First-principles data

| crystal | space group | functional | remark | result |
|---|---|---|---|---|
| CoNiSn2 | Pnnm | MACE-MPA-0 (machine-learned potential) | - | unit-cell volume 138.9 Å³; number of formula units Z 2 |
| orthorhombic LaFe₂AlO₆ | Imm2 | DFT-PBEsol | doubtful | cell volume V (Z = 2) 203.4 Å³; volume per atom 10.17 Å³ |
| monoclinic AuSn₃Sb | P2₁/c | DFT (r2SCAN) | - | cell volume (Z = 4) 559.8 Å³; volume per atom 27.99 Å³ |
| tetragonal Hf₃LiAl₂ | P4/mmm | vdW-DF3-opt1 | - | conventional cell volume (Z = 1) 110.6 Å³ |
| V2Ta5 | I4/mmm | DFT-PBEsol | - | unit cell volume (14 atoms) 229.7 Å³ |
| Hg4SSeTe2 | Amm2 | PET-MAD-S 1.6+D3(BJ) (machine-learned potential) | - | volume of the unit cell (32 atoms) 992.4 Å³ |
| rhombohedral Ge₃C₄ | R3m | DFT-PBEsol | - | volume of the conventional unit cell (hexagonal axes) 483.8 Å³; number of formula units Z 6; volume per atom 11.52 Å³ |
| monoclinic Be₄Mg₂SeTe₅ | Cm | PET-OMAD-S (machine-learned potential) | - | unit-cell volume 588.1 Å³; number of atoms in the cell 24; volume per atom 24.51 Å³ |
| monoclinic CeY₃S₆ | P2₁/m | DFT (r2SCAN) | - | conventional cell volume (20 atoms) 478.6 Å³; volume per atom 23.93 Å³ |
| hexagonal LaPd₃Si₂ | P6/mmm | DFT (r2SCAN) | - | cell volume V (Z = 1) 106.5 Å³ |
| tetragonal Sr₂CuZn₃Sn₄ | P4̄m2 | DFT (r2SCAN) | - | conventional cell volume 237.7 Å³; number of formula units Z 1; volume per atom 23.77 Å³ |
| Ru2RhAg | Pmmm | DFT-PBEsol | - | conventional cell volume 56.77 Å³; number of atoms in the cell 4 |